DFT results

Ca1 Mg1 Se2 (R-3m) / r2SCAN meta-GGA / root-mean-square displacement of Ca along one axis at 298 K 0.095 Å / root-mean-square displacement of Mg along one axis at 298 K 0.111 Å / root-mean-square displacement of Se along one axis at 298 K 0.089 Å
Cu2 La2 O2 S1 Se1 (P4mm) / r2SCAN meta-GGA / root-mean-square displacement of La along one axis at 298 K 0.075 Å / root-mean-square displacement of Cu along one axis at 298 K 0.147 Å / root-mean-square displacement of O along one axis at 298 K 0.084 Å / root-mean-square displacement of Se along one axis at 298 K 0.096 Å / root-mean-square displacement of S along one axis at 298 K 0.101 Å
VSe (P63/mmc) / r2SCAN meta-GGA / root-mean-square displacement of V along one axis at 298 K 0.082 Å / root-mean-square displacement of Se along one axis at 298 K 0.076 Å
BaCuS3 (P21) / r2SCAN+rVV10 / root-mean-square displacement of Ba along one axis at 298 K 0.122 Å / root-mean-square displacement of Cu along one axis at 298 K 0.125 Å / root-mean-square displacement of S along one axis at 298 K 0.122 Å